Computed values

Crystal & Space group & Functional & Result \\
\hline
RhTa$_{2}$Ti$_{5}$ & Fmm2, No. 42 & r2SCAN & imaginary part of the dielectric constant due to interband transitions at 3 eV 16; imaginary part of the dielectric constant due to interband transitions at 5 eV 9.9 \\
SrCaAu3 & Cmcm & r2SCAN & imaginary part of the dielectric constant due to interband transitions at 3 eV 6.6; imaginary part of the dielectric constant due to interband transitions at 5 eV 4.5 \\
Sr2NiZn4Ga3 & P-4m2 & r2SCAN & imaginary part of the dielectric constant due to interband transitions at 0.5 eV 83; imaginary part of the dielectric constant due to interband transitions at 0.75 eV 42; imaginary part of the dielectric constant due to interband transitions at 1 eV 28; imaginary part of the dielectric constant due to interband transitions at 1.25 eV 27; imaginary part of the dielectric constant due to interband transitions at 1.5 eV 25; imaginary part of the dielectric constant due to interband transitions at 2 eV 16 \\
ZnNb$_{2}$Ti & P4mm, No. 99 & r2SCAN & imaginary part of the dielectric constant due to interband transitions at 3 eV 17; imaginary part of the dielectric constant due to interband transitions at 5 eV 11 \\
CaSi$_{2}$ & I4$_{1}$/amd, No. 141 & r2SCAN & imaginary part of the dielectric constant due to interband transitions at 0.5 eV 44; imaginary part of the dielectric constant due to interband transitions at 0.75 eV 45; imaginary part of the dielectric constant due to interband transitions at 1 eV 43; imaginary part of the dielectric constant due to interband transitions at 1.25 eV 24; imaginary part of the dielectric constant due to interband transitions at 1.5 eV 19; imaginary part of the dielectric constant due to interband transitions at 2 eV 10 \\
ZrSbH & P-6m2 & r2SCAN & imaginary part of the dielectric constant due to interband transitions at 0.5 eV 7.2; imaginary part of the dielectric constant due to interband transitions at 0.75 eV 8.8; imaginary part of the dielectric constant due to interband transitions at 1 eV 14; imaginary part of the dielectric constant due to interband transitions at 1.25 eV 16; imaginary part of the dielectric constant due to interband transitions at 1.5 eV 26; imaginary part of the dielectric constant due to interband transitions at 2 eV 26 \\
GaRu$_{4}$Sc$_{5}$ & P4/mmm, No. 123 & r2SCAN & imaginary part of the dielectric constant due to interband transitions at 0.5 eV 67; imaginary part of the dielectric constant due to interband transitions at 0.75 eV 18; imaginary part of the dielectric constant due to interband transitions at 1 eV 7.8; imaginary part of the dielectric constant due to interband transitions at 1.25 eV 7.5; imaginary part of the dielectric constant due to interband transitions at 1.5 eV 11; imaginary part of the dielectric constant due to interband transitions at 2 eV 13 \\
Ni6ZnB2 & Immm & r2SCAN & imaginary part of the dielectric constant due to interband transitions at 3 eV 10; imaginary part of the dielectric constant due to interband transitions at 5 eV 6.9 \\
CuPt$_{5}$Y$_{6}$ & Immm, No. 71 & r2SCAN & imaginary part of the dielectric constant due to interband transitions at 0.5 eV 62; imaginary part of the dielectric constant due to interband transitions at 0.75 eV 20; imaginary part of the dielectric constant due to interband transitions at 1 eV 9.9; imaginary part of the dielectric constant due to interband transitions at 1.25 eV 7.3; imaginary part of the dielectric constant due to interband transitions at 1.5 eV 7.7; imaginary part of the dielectric constant due to interband transitions at 2 eV 8.6 \\
Sr2Pt3GaSi4 & P-4m2 & r2SCAN & imaginary part of the dielectric constant due to interband transitions at 0.5 eV 66; imaginary part of the dielectric constant due to interband transitions at 0.75 eV 34; imaginary part of the dielectric constant due to interband transitions at 1 eV 27; imaginary part of the dielectric constant due to interband transitions at 1.25 eV 22; imaginary part of the dielectric constant due to interband transitions at 1.5 eV 21; imaginary part of the dielectric constant due to interband transitions at 2 eV 12 \\
Mn2Co2Ni2InAl & P-4m2 & r2SCAN & imaginary part of the dielectric constant due to interband transitions at 3 eV 15; imaginary part of the dielectric constant due to interband transitions at 5 eV 7.1 \\
In$_{9}$Ag$_{2}$Sr$_{3}$ & Immm, No. 71 & r2SCAN & imaginary part of the dielectric constant due to interband transitions at 3 eV 14; imaginary part of the dielectric constant due to interband transitions at 5 eV 3.7 \\
CuY$_{6}$Se$_{5}$ & C2/m, No. 12 & r2SCAN & imaginary part of the dielectric constant due to interband transitions at 3 eV 3.6; imaginary part of the dielectric constant due to interband transitions at 5 eV 6.4 \\
AlAgSc & P$\bar{6}$m2, No. 187 & r2SCAN & imaginary part of the dielectric constant due to interband transitions at 3 eV 9.4; imaginary part of the dielectric constant due to interband transitions at 5 eV 10 \\
InBa$_{3}$Te$_{2}$O$_{9}$ & P$\bar{3}$m1, No. 164 & r2SCAN & imaginary part of the dielectric constant due to interband transitions at 3 eV 1.8; imaginary part of the dielectric constant due to interband transitions at 5 eV 2.7 \\
CuNi$_{4}$Co$_{2}$ & R$\bar{3}$m, No. 166 & r2SCAN & imaginary part of the dielectric constant due to interband transitions at 3 eV 13; imaginary part of the dielectric constant due to interband transitions at 5 eV 4.1 \\
In$_{2}$Mg$_{4}$Ba & P4$_{2}$/mnm, No. 136 & r2SCAN & imaginary part of the dielectric constant due to interband transitions at 0.5 eV 99; imaginary part of the dielectric constant due to interband transitions at 0.75 eV 60; imaginary part of the dielectric constant due to interband transitions at 1 eV 40; imaginary part of the dielectric constant due to interband transitions at 1.25 eV 38; imaginary part of the dielectric constant due to interband transitions at 1.5 eV 29; imaginary part of the dielectric constant due to interband transitions at 2 eV 21 \\
InRuSc$_{2}$C & P4/mmm, No. 123 & r2SCAN & imaginary part of the dielectric constant due to interband transitions at 3 eV 13; imaginary part of the dielectric constant due to interband transitions at 5 eV 8.6 \\
Fe4Pt & I4/m & r2SCAN & imaginary part of the dielectric constant due to interband transitions at 0.5 eV 83; imaginary part of the dielectric constant due to interband transitions at 0.75 eV 50; imaginary part of the dielectric constant due to interband transitions at 1 eV 32; imaginary part of the dielectric constant due to interband transitions at 1.25 eV 30; imaginary part of the dielectric constant due to interband transitions at 1.5 eV 24; imaginary part of the dielectric constant due to interband transitions at 2 eV 19 \\
PdCu5Al6 & Cmmm & r2SCAN & imaginary part of the dielectric constant due to interband transitions at 3 eV 15; imaginary part of the dielectric constant due to interband transitions at 5 eV 5.4 \\
InAgAu$_{2}$ & I4/mmm, No. 139 & r2SCAN & imaginary part of the dielectric constant due to interband transitions at 3 eV 6.2; imaginary part of the dielectric constant due to interband transitions at 5 eV 4.0 \\
Li8CdGa2 & R-3m & r2SCAN & imaginary part of the dielectric constant due to interband transitions at 0.5 eV 67; imaginary part of the dielectric constant due to interband transitions at 0.75 eV 43; imaginary part of the dielectric constant due to interband transitions at 1 eV 22; imaginary part of the dielectric constant due to interband transitions at 1.25 eV 17; imaginary part of the dielectric constant due to interband transitions at 1.5 eV 10; imaginary part of the dielectric constant due to interband transitions at 2 eV 3.2 \\
InAgRhSc & F$\bar{4}$3m, No. 216 & r2SCAN & imaginary part of the dielectric constant due to interband transitions at 0.5 eV 65; imaginary part of the dielectric constant due to interband transitions at 0.75 eV 31; imaginary part of the dielectric constant due to interband transitions at 1 eV 11; imaginary part of the dielectric constant due to interband transitions at 1.25 eV 14; imaginary part of the dielectric constant due to interband transitions at 1.5 eV 17; imaginary part of the dielectric constant due to interband transitions at 2 eV 10 \\
Al$_{2}$PtPd$_{8}$ & C2/m, No. 12 & r2SCAN & imaginary part of the dielectric constant due to interband transitions at 3 eV 12; imaginary part of the dielectric constant due to interband transitions at 5 eV 5.0 \\
LuCd2 & P6/mmm & r2SCAN & imaginary part of the dielectric constant due to interband transitions at 3 eV 11; imaginary part of the dielectric constant due to interband transitions at 5 eV 6.3 \\
CaMg3Ge2 & C2/m & r2SCAN & imaginary part of the dielectric constant due to interband transitions at 0.5 eV 18; imaginary part of the dielectric constant due to interband transitions at 0.75 eV 21; imaginary part of the dielectric constant due to interband transitions at 1 eV 14; imaginary part of the dielectric constant due to interband transitions at 1.25 eV 15; imaginary part of the dielectric constant due to interband transitions at 1.5 eV 23; imaginary part of the dielectric constant due to interband transitions at 2 eV 25 \\
ZnIrTi$_{4}$ & C2/m, No. 12 & r2SCAN & imaginary part of the dielectric constant due to interband transitions at 3 eV 14; imaginary part of the dielectric constant due to interband transitions at 5 eV 9.8 \\
AlCo$_{3}$ & Fm$\bar{3}$m, No. 225 & r2SCAN & imaginary part of the dielectric constant due to interband transitions at 3 eV 9.7; imaginary part of the dielectric constant due to interband transitions at 5 eV 6.4 \\
Ga$_{2}$CuNiLa & P4/nmm, No. 129 & r2SCAN & imaginary part of the dielectric constant due to interband transitions at 3 eV 8.5; imaginary part of the dielectric constant due to interband transitions at 5 eV 7.5 \\
IrRh$_{2}$Ni & P4mm, No. 99 & r2SCAN & imaginary part of the dielectric constant due to interband transitions at 3 eV 14; imaginary part of the dielectric constant due to interband transitions at 5 eV 4.5 \\
Y6SnS4 & Cmcm & r2SCAN & imaginary part of the dielectric constant due to interband transitions at 3 eV 5.5; imaginary part of the dielectric constant due to interband transitions at 5 eV 4.6 \\
Cu$_{3}$LaSr & Cmcm, No. 63 & r2SCAN & imaginary part of the dielectric constant due to interband transitions at 0.5 eV 69; imaginary part of the dielectric constant due to interband transitions at 0.75 eV 46; imaginary part of the dielectric constant due to interband transitions at 1 eV 41; imaginary part of the dielectric constant due to interband transitions at 1.25 eV 28; imaginary part of the dielectric constant due to interband transitions at 1.5 eV 18; imaginary part of the dielectric constant due to interband transitions at 2 eV 8.1 \\